We ran r²SCAN on W5Cu (Cmmm) and found that its unit cell volume (12 atoms) is 185.4 Å³.

We ran r²SCAN on rhombohedral Li3LuF6 (R-3) and found that its unit cell volume (hexagonal axes) is 334.8 Å³ and its number of atoms in the cell is 30.

We ran PET-OMAD-S (machine-learned potential) on tetragonal LiAgAl2Se4 (I-4) and found that its unit cell volume (16 atoms) is 374.8 Å³ and its volume per atom is 23.43 Å³.

We ran AM05 on MgAl2Se4 (I-42m) and found that its unit cell volume (14 atoms) is 358.5 Å³ and its volume per atom is 25.61 Å³.